First-principles data

Calculations on V₂Co₄PtGeSi₄ (I4mm, No. 107) (under 10 GPa pressure) with r²SCAN yield an electronic DOS in a window of about ±0.4 eV centered on the Fermi energy of 0.395 states/eV per atom, a spin polarization P close to the Fermi level of 25.65 % and a largest atomic spin magnetic moment of 0.713 μB.
Calculations on Hf₂Zr₂FeCoNi₂ (Amm2, No. 38) (periodic 2/2 multilayer) with HISS yield an electronic DOS in a window of about ±0.4 eV centered on the Fermi energy of 0.558 states/eV per atom.
Calculations on an Ag_Nb center in Nb₃Te₄ (P6₃/m, No. 176) (1/12 substitution) with GGA-PBEsol yield an electronic DOS in a window of about ±0.4 eV centered on the Fermi energy of 0.454 states/eV per atom.
With HISS, we obtain for Ba₂Au₆AlTl₅ (Pm, No. 6) an electronic DOS in a window of about ±0.4 eV centered on the Fermi energy of 0.322 states/eV per atom.
Calculations on NbVRu (Cm, No. 8) with HSE yield an electronic DOS in a window of about ±0.4 eV centered on the Fermi energy of 0.604 states/eV per atom and a largest normal-mode wavenumber at the simulation cell's Brillouin-zone center of 338.5 cm^-1.
Calculations on Sc₆Zn₆SnSi₂ (C2/m, No. 12) with HSE yield an electronic DOS in a window of about ±0.4 eV centered on the Fermi energy of 0.512 states/eV per atom.
Calculations on CaPd₆In₆ (Immm, No. 71) with HSE yield an electronic DOS in a window of about ±0.4 eV centered on the Fermi energy of 0.429 states/eV per atom.
Calculations on a neutral Rh vacancy (site 3 of 3) in Mo2IrRh5 (Amm2) (32-atom cell) with GGA-PBEsol yield an electronic DOS in a window of about ±0.4 eV centered on the Fermi energy of 0.767 states/eV per atom.
Calculations on Pd₄AuSn (C2, No. 5) with HSE yield an electronic DOS in a window of about ±0.4 eV centered on the Fermi energy of 0.338 states/eV per atom and a largest normal-mode wavenumber at the simulation cell's Brillouin-zone center of 186.3 cm^-1.
With HSE, we obtain for Ti₂WAl₂Ga (C2/m, No. 12) an electronic DOS in a window of about ±0.4 eV centered on the Fermi energy of 0.466 states/eV per atom.
With r²SCAN, we obtain for Ti₈Ru₃Pd (P4/mmm, No. 123) an electronic DOS in a window of about ±0.4 eV centered on the Fermi energy of 0.866 states/eV per atom, a G_Hill of 81.97 GPa, a VRH Young's modulus of 211.4 GPa, an elastic stiffness coefficient c11 of 312.8 GPa, an elastic stiffness coefficient c12 of 95.24 GPa and an elastic stiffness coefficient c13 of 114.5 GPa.
Calculations on Ir3Sn (Pm-3m) with r²SCAN yield an electronic DOS in a window of about ±0.4 eV centered on the Fermi energy of 0.960 states/eV per atom.
Calculations on a V_Zn× center (5-fold site) in Sc₃Zn₉Al₂ (C2/m, No. 12) (28-site supercell) with HSE yield an electronic DOS in a window of about ±0.4 eV centered on the Fermi energy of 0.391 states/eV per atom.
With r²SCAN, we obtain for a V_Ti× center in TiRu₃O₈ (P2/m, No. 10) (48-site supercell) an electronic DOS in a window of about ±0.4 eV centered on the Fermi energy of 0.559 states/eV per atom.
Calculations on a V_Rh× center (next to 12 Rh) in WRh₇ (Fm3̄m, No. 225) (32-site supercell) with r2SCAN+rVV10 yield an electronic DOS in a window of about ±0.4 eV centered on the Fermi energy of 1.045 states/eV per atom.
Calculations on Ni₃Pt (P6₃/mmc, No. 194) with PBEsol+SOC yield an electronic DOS in a window of about ±0.4 eV centered on the Fermi energy of 1.654 states/eV per atom, a largest atomic spin magnetic moment of 0.661 μB and a maximum on-site orbital magnetic moment (absolute value) of 0.117 μB.
Calculations on an Al_Mg× center (next to 2 Cu and 10 Mg) in Mg₁₄CuAl (P6̄m2, No. 187) (48-site supercell) with HISS (remark: doubtful) yield an electronic DOS in a window of about ±0.4 eV centered on the Fermi energy of 0.282 states/eV per atom.
Calculations on a v_V× center (next to 1 S and 5 Se) in WVS₂Se₂ (P1, No. 1) (24-site supercell) with r2SCAN-L yield an electronic DOS in a window of about ±0.4 eV centered on the Fermi energy of 0.390 states/eV per atom.
With GGA-PBEsol, we obtain for Pd₂InAl₂ (C2/m, No. 12) an electronic DOS in a window of about ±0.4 eV centered on the Fermi energy of 0.273 states/eV per atom and a largest normal-mode wavenumber at the simulation cell's Brillouin-zone center of 328.8 cm^-1.
With HSE, we obtain for a V_H× center (5-fold site) in GdH₃ (P3̄c1, No. 165) (24-site supercell) an electronic DOS in a window of about ±0.4 eV centered on the Fermi energy of 0.040 states/eV per atom, a total spin magnetic moment of the cell of 42.99 μB and a largest atomic spin magnetic moment of 6.952 μB.
With GGA-PBEsol, we obtain for ZrTiTa₂Si₄Ge₄ (Pmm2, No. 25) an electronic DOS in a window of about ±0.4 eV centered on the Fermi energy of 0.511 states/eV per atom.
Calculations on a V_Ca× center in CaLaRh₂ (P4/mmm, No. 123) (32-site supercell) with r2SCAN+SOC yield an electronic DOS in a window of about ±0.4 eV centered on the Fermi energy of 0.463 states/eV per atom.
With GGA-PBEsol, we obtain for Ag₁₀PtAu (Fmmm, No. 69) an electronic DOS in a window of about ±0.4 eV centered on the Fermi energy of 0.279 states/eV per atom, a G_Hill of 39.62 GPa, a VRH Young's modulus of 108.3 GPa, a largest normal-mode wavenumber at the simulation cell's Brillouin-zone center of 179.4 cm^-1, a ΔH_mix relative to Ag₅Pt (Pmmm) and Ag₅Au (Pmmm) of -2.217 meV/atom and a Poisson's ratio νH in the Hill approximation of 0.366.
Calculations on a V_Y× center (next to 8 Mg and 6 Y) in Mg₂Y₃Sc (P4/mmm, No. 123) (54-site supercell) with GGA-PBEsol yield an electronic DOS in a window of about ±0.4 eV centered on the Fermi energy of 1.319 states/eV per atom.